DFT results

formula & symmetry & functional & remark & result \\
\hline
Cd6S5Se & P3m1 & WC & - & unit cell volume (12 atoms) 302.1 Å³ \\
Pb₄CdSe₃Te₂ & R3̄m & DFT-PBEsol & - & unit cell volume (hexagonal axes) 868.1 Å³; number of atoms in the cell 30 \\
Ta₂Pb & I4/mmm & DFT (LDA) & - & unit cell volume 113.9 Å³; number of formula units Z 2; volume per atom 18.98 Å³ \\
KZnSb & P6₃mc & DFT (LDA) & - & unit cell volume (Z = 2) 197.2 Å³ \\
HfPd₂ & Fmmm & DFT-r2SCAN & - & unit cell volume 202.0 Å³; number of formula units Z 4 \\
tin monosulfide (SnS) & Pnma & DFT-PBEsol & - & unit cell volume 187.8 Å³; number of formula units Z 4; volume per atom 23.48 Å³ \\
Li₂Mn₃NbO₈ & C2/m & vdW-DF & - & unit cell volume (Z = 2) 321.1 Å³ \\
BeIn₂Te₄ & I4̄ & optB88-vdW & - & unit cell volume (Z = 2) 453.0 Å³ \\
RbK₂Au₃As₂ & R3̄m & r2SCAN+rVV10 & - & unit cell volume (hexagonal axes, 24 atoms) 654.2 Å³; volume per atom 27.26 Å³ \\
Pb2Ir2O5 & P4/mmm & MACE-MPA-0 (machine-learned potential) & - & unit cell volume (9 atoms) 126.0 Å³; volume per atom 14.00 Å³ \\
Ge4Se3S & P-1 & r2SCAN+rVV10 & - & unit cell volume 368.5 Å³; number of atoms in the cell 16 \\
Nb₃TaN₄ & Pm3̄m & DFT-r2SCAN & - & unit cell volume (8 atoms) 87.39 Å³ \\
Mn3Co4Ge & I4/mmm & DFT-r2SCAN & - & unit cell volume (16 atoms) 183.8 Å³ \\
Cu₉V₄O₁₈Cl₂ & P1̄ & DFT-r2SCAN & - & unit cell volume 440.9 Å³; number of formula units Z 1 \\
ZrZn₃Al₂ & P4/mmm & DFT (LDA) & - & unit cell volume 182.4 Å³; number of atoms in the cell 12 \\
Sr₂Co₃O₅ & Immm & HISS & doubtful: it relaxed to a cell whose proportions differ from the given one's by over 8% & unit cell volume 255.2 Å³; number of atoms in the cell 20 \\
Cd₂Ge₂AsP₃ & C2 & DFT-PBEsol & - & unit cell volume (16 atoms) 365.2 Å³ \\
AuLi4 & I4/mmm & DFT-r2SCAN & - & unit cell volume 172.9 Å³; number of atoms in the cell 10 \\
Fe4AlSi3 & P4/mmm & DFT-r2SCAN & - & unit cell volume (Z = 1) 83.04 Å³; volume per atom 10.38 Å³ \\
Bi₄SnSiO₁₀ & Cm & MACE-MPA-0 (machine-learned potential) & - & unit cell volume (32 atoms) 502.1 Å³ \\
HfSiC₂ & Pm & DFT-PBEsol & - & unit cell volume 230.3 Å³; number of atoms in the cell 20 \\
calcite calcium carbonate & R3̄c & MACE-MPA-0 (machine-learned potential) & - & unit cell volume (hexagonal axes, 30 atoms) 378.5 Å³ \\
Sr₃Ti₄Cr₂O₁₅ & C2 & PBE+U & - & unit cell volume 600.5 Å³; number of atoms in the cell 48; volume per atom 12.51 Å³ \\
hexagonal gadolinium indate & - & DFT-r2SCAN & - & unit cell volume (Z = 6) 432.0 Å³ \\
YCd4O(BO3)3 & Cm & r2SCANh & - & unit cell volume 425.5 Å³; number of atoms in the cell 36 \\
Fe₂SeTe & Pmmn & DFT-PBEsol & - & unit cell volume 128.4 Å³; number of formula units Z 2 \\
InGa₅Al₄P₆Sb₄ & C2 & SevenNet-0+D3(BJ) (machine-learned potential) & - & unit cell volume 944.3 Å³; number of formula units Z 2 \\
HfMoS₂Te₂ & P6̄m2 & r2SCAN+rVV10 & - & unit cell volume (6 atoms) 142.8 Å³ \\
HgGeSe & Pmn2₁ & DFT (LDA) & - & unit cell volume (6 atoms) 142.0 Å³ \\
CoPt₃ & R3̄m & PET-OMat-S (machine-learned potential) & - & unit cell volume (hexagonal axes) 175.7 Å³; number of atoms in the cell 12 \\
BeGe₂P₂ & P4̄ & r2SCAN+rVV10 & - & unit cell volume (60 atoms) 1103 Å³ \\
Cu₄Si₂Te₅Se & P1 & DFT-HSE06 & - & unit cell volume (12 atoms) 303.8 Å³; volume per atom 25.31 Å³ \\